We ran DFT-r2SCAN on Al2V3TiC2 (#156) and found that its M_tot is 0.00 μB per formula unit.
When La8CaBa3Se16 (#81) is calculated with r²SCAN+rVV10, the total spin moment is 0.00 μB per formula unit.
When Ba3Sn2MoO9 (C2/m) is calculated with r²SCAN+U, the total magnetic moment is 0.00 μB per formula unit.
We ran LAK on ZnSr2P2 (#36) and found that its net magnetic moment is 0.00 μB/formula unit.
When In2Eu (#65) is calculated with DFT-PBE, the M_tot per f.u. is 7.24 μB.
When Al2GaSb3 (#31) is calculated with r²SCAN+rVV10, the magnetic moment per formula unit is 0.00 μB.
We ran rSCAN on Fe3Co3LiSiGe3 (#160) (remark: another spin order may be lower) and found that its net magnetic moment is 7.97 μB per formula unit.
We ran r²SCAN+rVV10 on PaPb2Br8 (#12) and found that its magnetic moment is 1.00 μB/formula unit.
We ran AM05 on Pt2Rh3Co2 (#12) (remark: another spin order may be lower) and found that its net magnetic moment is 5.20 μB/formula unit.
We ran r²SCAN+U on Ti3HfO5 (#6) and found that its magnetic moment is 0.00 μB per formula unit.
When ZrAg2Cs2Te4 (#21) is calculated with r²SCAN+rVV10, the net moment per formula unit is 0.00 μB.
We ran DFT-r2SCAN on Pt2FeZr5 (#55) and found that its net magnetic moment is 0.00 μB/formula unit.
When NiMg3O4 (#65) is calculated with DFT-PBEsol, the M_tot per f.u. is 0.00 μB.
We ran DFT-r2SCAN on Al11Ag3O18 (#12) and found that its magnetic moment is 0.00 μB per formula unit.
We ran DFT-r2SCAN on CrInCs2Cl6 (#225) (remark: not the ground state) and found that its total magnetic moment per formula unit is 3.0 μB.
When Pd3I4Cl2 (I4122) is calculated with DFT-PBE, the net moment is 0.00 μB/formula unit.